First-principles data

WI2F6 (Cmmm, orthorhombic) | DFT (r2SCAN) | minimum ħω_p over polarizations 0.02 eV | fraction of incident solar radiation absorbed by a flat surface 51 % | localised surface plasmon Q factor (−ε_1/ε_2) for 633 nm light 3.25 | reflectivity at 633 nm 36 % | difference in %R between polarizations (λ = 633 nm) 90 points
PdCu2 (I4/mmm, tetragonal), wavelength: 850, thickness: 10 | DFT (PBEsol) | minimum ħω_p over polarizations 6.44 eV | second-largest principal plasma energy ħω_p as a fraction of the largest 0.92 | reflectivity at 850 nm 73 % | localised surface plasmon Q factor (−ε_1/ε_2) for 850 nm light 0.73 | CIE L* 83 | a* 0.00
BaIn6 (Cmmm, orthorhombic), wavelength: 633, thickness: 10 | DFT (PBEsol) | minimum ħω_p over polarizations 4.85 eV | reflectivity at 633 nm 76 % | localised surface plasmon Q factor (−ε_1/ε_2) for 633 nm light 0.92 | CIE L* 89 | a* 0.00 | CIE b* 3
W2BeB (Amm2), wavelength: 633, thickness: 10 | DFT (r2SCAN) | minimum ħω_p over polarizations 5.34 eV | reflectivity at 633 nm 50 % | localised surface plasmon Q factor (−ε_1/ε_2) for 633 nm light 0.05 | CIE L* 74 | a* 2 | CIE b* -1
Li2BaBi2 (P4/nmm, tetragonal) | r²SCAN+rVV10 | minimum ħω_p over polarizations 0.87 eV | fraction of incident solar radiation absorbed by a flat surface 49 %
TlPd2Te2 (I4/mmm, tetragonal), wavelength: 633, thickness: 10 | DFT (PBE) | minimum ħω_p over polarizations 4.08 eV | spectral width of the transparent region above the lowest plasmon frequency 0.00 eV | reflectivity at 633 nm 30 % | localised surface plasmon Q factor (−ε_1/ε_2) for 633 nm light 0.00 | CIE L* 66 | a* 0.00
Na7CdBC57 (P1, triclinic) | DFT (r2SCAN) | minimum ħω_p over polarizations 0.79 eV | second-largest principal plasma energy ħω_p as a fraction of the largest 0.85
RhAs2 (Pa-3), wavelength: 800, thickness: 10 | DFT (PBEsol) | minimum ħω_p over polarizations 3.60 eV | hyperbolic bandwidth 0.00 eV
Ir4ZnB3 (Pmmm, orthorhombic), wavelength: 633, thickness: 10 | DFT (PBEsol) | minimum ħω_p over polarizations 4.70 eV | reflectivity at 633 nm 47 % | localised surface plasmon Q factor (−ε_1/ε_2) for 633 nm light 0.00 | CIE L* 73 | a* 0.00 | CIE b* 2
Ca2Cd5Si (P4/mmm, tetragonal), wavelength: 532, thickness: 10 | DFT (PBEsol) | minimum ħω_p over polarizations 5.67 eV | reflectivity at 532 nm 77 % | localised surface plasmon Q factor (−ε_1/ε_2) for 532 nm light 1.55 | CIE L* 91 | a* 1 | CIE b* 1
half-Heusler MgPdSb (F-43m) | DFT (r2SCAN) | minimum ħω_p over polarizations 6.27 eV | fraction of incident solar radiation absorbed by a flat surface 36 % | localised surface plasmon Q factor (−ε_1/ε_2) for 633 nm light 1.86 | reflectivity at 633 nm 65 % | T_vis (daylight, 10 nm thick film) 86 % | difference in %R between polarizations (λ = 633 nm) 0 points
Ba3SrPd2 (P-3m1), wavelength: 633, thickness: 200 | DFT (PBEsol) | minimum ħω_p over polarizations 1.77 eV | second-largest principal plasma energy ħω_p as a fraction of the largest 1 | reflectivity at 633 nm 48 % | localised surface plasmon Q factor (−ε_1/ε_2) for 633 nm light 0.22 | CIE L* 74 | a* -2